Computed values

When ramanite-(Rb) (RbB₅O₆(OH)₄·2H₂O) is calculated with hybrid DFT (HSE06), the calculated bandgap energy is 7.5 eV.